DFT results

r2SCAN+rVV10 with HSE06 band edges gives the Co (0001)–TiO2-terminated BaTiO3 (001) interface an electron barrier of 0.18 eV. r2SCAN+rVV10 with HSE06 band edges gives the hexagonal MnBi (10-10)/cubic LiCl (100) interface (remark: this method failed a lab check: a barrier's change between two metals on one substrate) an electron barrier of 4.31 eV and a hole barrier of 3.59 eV. r2SCAN+rVV10 with HSE06 band edges gives Pm-3m HoTl(110) on Ia-3 Gd2O3(110) (remark: this method failed a lab check: a barrier's change between two metals on one substrate; 4f levels left out) an electron barrier of 0.71 eV and a hole barrier of 4.68 eV. r2SCAN with HSE06 band edges predicts that Si (100) with a Zr5Si3 overlayer, with Li segregated at the interface (remark: this method failed its lab check) has an electron barrier of 0.23 eV and a hole barrier of 0.89 eV. r2SCAN+rVV10 with HSE06 band edges predicts that the cubic SrPd2 (100)/rhombohedral RbLaS2 (10-14) interface (remark: this method failed a lab check: a barrier's change between two metals on one substrate) has an electron barrier of 0.746 eV and a hole barrier of 2.68 eV. r2SCAN+rVV10 with HSE06 band edges predicts that the Al3Sc (111)–YF3 (001) interface has an electron barrier of 3.43 eV. Experiment gives W on Si a Schottky barrier for electrons of 0.67 eV (300 K, chemically prepared surface, I-V) and a Schottky barrier for holes of 0.45 eV (p-type Si). r2SCAN with HSE06 band edges gives Si (111) with a W overlayer an electron barrier of 0.54 eV and a hole barrier of 0.58 eV. r2SCAN with HSE06 band edges predicts that ZnO (000-1) with a Ti3AlC2 overlayer (remark: this method failed its lab check) has an electron barrier of 0.06 eV and a hole barrier of 2.44 eV. r2SCAN+rVV10 with HSE06 band edges predicts that P63/mmc WB2(0001) on P21/c Ca3WO6(010) (remark: this method failed a lab check: a barrier's change between two metals on one substrate) has an electron barrier of 0.47 eV and a hole barrier of 4.15 eV. DFT (r2SCAN) predicts that phosphorus replacing silicon at the interface of TiN(111) with 4H-SiC(0001) (incorporated dose: 3.05x10^14 at/cm2) (remark: the cell has a built-in field; a lone dopant may differ; an idealized interface; this method failed its lab check on Si and Ge) has an electron barrier of 0.41 eV and a hole barrier of 2.19 eV. r2SCAN with HSE06 band edges gives GaN (000-1) with a Lu overlayer (remark: this method failed its lab check) an electron barrier of -0.07 eV and a hole barrier of 3.22 eV. r2SCAN+rVV10 with HSE06 band edges gives the orthorhombic CuTe (001)/rhombohedral KLaTe2 (0001) interface (remark: this method failed a lab check: a barrier's change between two metals on one substrate) an electron barrier of 2.04 eV and a hole barrier of -0.08 eV. r2SCAN+rVV10 with HSE06 band edges predicts that the TiSi2 (010) (Fddd)/cubic C (100) interface (remark: this method failed a lab check: a barrier's change between two metals on one substrate) has an electron barrier of 4.19 eV and a hole barrier of 1.12 eV. r2SCAN with HSE06 band edges gives Cd2SeTe (110) with a TiN overlayer (remark: this method failed a lab check: a barrier's change between two contacts on one III–V crystal; this method failed a lab check: a barrier's change between two nitrides or other such compounds on Si or Ge) an electron barrier of -0.0927 eV and a hole barrier of 1.19 eV. r2SCAN with HSE06 band edges predicts that NiSi on Si(001), with segregated Mg (remark: this method failed its lab check) has an electron barrier of 0.50 eV and a hole barrier of 0.62 eV. r2SCAN with HSE06 band edges gives SiGe (100) with a PdSn overlayer (remark: this method failed its lab check) an electron barrier of 0.76 eV and a hole barrier of 0.28 eV. r2SCAN+rVV10 with HSE06 band edges gives the hexagonal BaAg5 (10-10)/monoclinic ZrO2 (110) interface (remark: this method failed a lab check: a barrier's change between two metals on one substrate) an electron barrier of 1.10 eV and a hole barrier of 4.11 eV. r2SCAN+rVV10 with HSE06 band edges gives the W (110) (Im-3m)/orthorhombic OsP2 (001) interface (remark: this method failed a lab check: a barrier's change between two metals on one substrate) an electron barrier of 0.85 eV and a hole barrier of 0.53 eV. r2SCAN+rVV10 with HSE06 band edges predicts that the cubic MgPd (110)/monoclinic GdTaO4 (010) interface (remark: this method failed a lab check: a barrier's change between two metals on one substrate; 4f levels left out) has an electron barrier of 0.75 eV and a hole barrier of 4.85 eV. r2SCAN with HSE06 band edges gives AlGaN2 (0001) with a NiSi overlayer (remark: this method failed its lab check) an electron barrier of 1.71 eV and a hole barrier of 2.48 eV. r2SCAN+rVV10 with HSE06 band edges predicts that 1L MoTe2 in contact with Ni (110) (remark: this method failed a lab check: a barrier's change between two contacts, against spectra) has an electron barrier of 0.710 eV and a hole barrier of 0.666 eV. r2SCAN+rVV10 with HSE06 band edges predicts that the orthorhombic YGe (001)/rhombohedral Ca2PI (0001) interface (remark: this method failed a lab check: a barrier's change between two metals on one substrate) has an electron barrier of 0.368 eV and a hole barrier of 1.96 eV. r2SCAN+rVV10 with HSE06 band edges gives the tetragonal Mo2N (001)/tetragonal MgF2 (100) interface (remark: this method failed a lab check: a barrier's change between two metals on one substrate) an electron barrier of 2.19 eV and a hole barrier of 7.44 eV. r2SCAN+rVV10 with HSE06 band edges gives the orthorhombic RuB2 (001)/rhombohedral LiNbO3 (11-20) interface (remark: this method failed a lab check: a barrier's change between two metals on one substrate) an electron barrier of 1.11 eV and a hole barrier of 3.92 eV.